First-principles data

According to r²SCAN, tetragonal WO3 (P4/ncc) (remark: has imaginary modes) has an electronic part of the relative permittivity (εel) of 5.90, a refraction index of 2.43, a refractive index anisotropy (Δn) of 0.504, a reflectivity below the band gap of 0.174, an electronic polarisability of 8.02 Å³ per formula unit and a wavenumber of the highest-lying longitudinal polar phonon of 1039 cm⁻¹. Measurements on WO3 (P21/c) find an electronic permittivity of 5 (300 K), a refractive index of 2.5 (single crystal, 298 K, mean of principal indices, modified Chaulnes method) and a size of the birefringence of 0.42 (single crystal, 298 K, maximum birefringence, modified Chaulnes method).
At the r²SCAN level, M'-holmium tantalate shows an electronic part of the relative permittivity (εel) of 4.33, an ionic dielectric constant of 11.5, a refraction index of 2.08, a refractive index anisotropy (Δn) of 0.087, a reflectivity below the band gap of 0.123 and an electronic polarisability of 9.10 Å³ per formula unit.
At the HSE level, tetragonal AgBi4F13 (I-4, no. 82) shows an electronic part of the relative permittivity (εel) of 3.13, a refraction index of 1.77, a refractive index anisotropy (Δn) of 0.001, a reflectivity below the band gap of 0.077 and an electronic polarisability of 24.8 Å³ per formula unit.
At the r²SCAN level, orthorhombic Dy2SnS5 (Pbam, no. 55) shows an electronic part of the relative permittivity (εel) of 8.92, an ionic dielectric constant of 11.4, a refraction index of 2.99, a refractive index anisotropy (Δn) of 0.131, a reflectivity below the band gap of 0.248 and an electronic polarisability of 28.8 Å³ per formula unit.
At the HSE level, BaYBSe4 (P21/m) shows an electronic part of the relative permittivity (εel) of 6.03, a refraction index of 2.46, a refractive index anisotropy (Δn) of 0.115, a reflectivity below the band gap of 0.177 and an electronic polarisability of 26.1 Å³ per formula unit.
According to PBEsol+U, on the structure from r2SCAN+U, orthorhombic Sr4CrV3O12 (Cmmm, no. 65) has an electronic part of the relative permittivity (εel) of 10.03.
According to r²SCAN, Ag5VO4F2 (Amm2) has an electronic part of the relative permittivity (εel) of 5.16, an ionic dielectric constant of 6.74, a refraction index of 2.27, a refractive index anisotropy (Δn) of 0.138, a reflectivity below the band gap of 0.151 and an electronic polarisability of 23.8 Å³ per formula unit.
According to r²SCAN, orthorhombic perovskite TbRhO3 has an electronic part of the relative permittivity (εel) of 8.45, an ionic dielectric constant of 8.55, a refraction index of 2.91, a refractive index anisotropy (Δn) of 0.208, a reflectivity below the band gap of 0.238 and an electronic polarisability of 9.76 Å³ per formula unit.
At the r²SCAN level, orthorhombic RbNa2AuO2 (Pnnm, no. 58) shows an electronic part of the relative permittivity (εel) of 3.37, an ionic dielectric constant of 6.41, a refraction index of 1.84, a refractive index anisotropy (Δn) of 0.077, a reflectivity below the band gap of 0.087 and an electronic polarisability of 11.9 Å³ per formula unit.
According to HSE, rhombohedral AgBi(SO4)2 (R-3, no. 148) has an electronic part of the relative permittivity (εel) of 3.31, a refraction index of 1.82, a refractive index anisotropy (Δn) of 0.021, a reflectivity below the band gap of 0.085 and an electronic polarisability of 16.2 Å³ per formula unit.
At the r2SCAN and r2SCAN+rVV10 level, monoclinic MoO3 (molybdenum trioxide) (Pc, no. 7) shows an electronic part of the relative permittivity (εel) of 5.52, an ionic dielectric constant of 26.2, a refraction index of 2.35, a refractive index anisotropy (Δn) of 0.608, a reflectivity below the band gap of 0.162 and an electronic polarisability of 7.21 Å³ per formula unit. Experiment gives MoO3 (Pnma) an electronic permittivity of 5.31 and a refractive index of 2.3.
At the HSE level, monoclinic Mn2O(BO3) (P2_1/c, no. 14) shows an electronic part of the relative permittivity (εel) of 4.07, a refraction index of 2.02, a refractive index anisotropy (Δn) of 0.190, a reflectivity below the band gap of 0.114 and an electronic polarisability of 8.71 Å³ per formula unit.